Calculated properties

formula & space group & theory & result \\
\hline
Sr$_{2}$MnScO$_{6}$ (strontium manganese scandium oxide) & Fm-3m & r²SCAN+U & free-carrier plasma energy without interband screening 2.16 eV; lowest plasmon energy 1.18 eV; spectral width of the transmission window above the plasmon 2.18 eV; solar energy absorption of an opaque layer 77 %; fraction of daylight transmitted by a 10-nm-thick film 96 %; mean interband ε″ (800–2500 nm) 1.0 \\
Ti$_{4}$Pd$_{3}$Zn$_{2}$ intermetallic & P-3m1 & r2SCAN & free-carrier plasma energy without interband screening 2.62 eV; lowest principal unscreened plasma frequency 2.33 eV; lowest plasmon energy 13.42 eV; quasi-static Q$_{LSPR}$ (−ε$_{1}$/ε$_{2}$) at 633 nm 0.14; solar energy absorption of an opaque layer 43 %; fraction of daylight transmitted by a 10-nm-thick film 27 % \\
Hf2ZnAl3 & R-3m & r2SCAN & free-carrier plasma energy without interband screening 3.37 eV; lowest principal unscreened plasma frequency 3.25 eV; lowest plasmon energy 15.98 eV; solar energy absorption of an opaque layer 44 %; fraction of daylight transmitted by a 10-nm-thick film 16 %; hyperbolic spectral bandwidth Δ(ħω) 0.00 eV \\
Ni$_{2}$RuIr intermetallic & Cm & r2SCAN & free-carrier plasma energy without interband screening 5.57 eV; lowest principal unscreened plasma frequency 3.46 eV; quasi-static Q$_{LSPR}$ (−ε$_{1}$/ε$_{2}$) at 633 nm 0.73; solar energy absorption of an opaque layer 23 %; fraction of daylight transmitted by a 10-nm-thick film 10 %; hyperbolic spectral bandwidth Δ(ħω) 0.00 eV \\
Ta2VB6 & P6/mmm & r2SCAN & free-carrier plasma energy without interband screening 6.32 eV; lowest principal unscreened plasma frequency 6.17 eV; lowest plasmon energy 23.96 eV; quasi-static Q$_{LSPR}$ (−ε$_{1}$/ε$_{2}$) at 633 nm 0.49; solar energy absorption of an opaque layer 32 %; fraction of daylight transmitted by a 10-nm-thick film 27 % \\
TiPd$_{5}$Cu$_{2}$ intermetallic & I4/mmm & r2SCAN & free-carrier plasma energy without interband screening 2.71 eV; lowest principal unscreened plasma frequency 2.42 eV; lowest plasmon energy 8.28 eV; quasi-static Q$_{LSPR}$ (−ε$_{1}$/ε$_{2}$) at 633 nm 0.22; solar energy absorption of an opaque layer 33 %; fraction of daylight transmitted by a 10-nm-thick film 13 % \\
Zn$_{4}$Al intermetallic & I4/m & r2SCAN & free-carrier plasma energy without interband screening 11.30 eV; lowest principal unscreened plasma frequency 11.09 eV; lowest plasmon energy 13.27 eV; quasi-static Q$_{LSPR}$ (−ε$_{1}$/ε$_{2}$) at 633 nm 7.1; solar energy absorption of an opaque layer 9 %; fraction of daylight transmitted by a 10-nm-thick film 26 % \\
Y3Ga4Al4 & Immm & r2SCAN & free-carrier plasma energy without interband screening 3.51 eV; lowest principal unscreened plasma frequency 3.28 eV; lowest plasmon energy 14.35 eV; solar energy absorption of an opaque layer 38 %; fraction of daylight transmitted by a 10-nm-thick film 16 %; hyperbolic spectral bandwidth Δ(ħω) 0.00 eV \\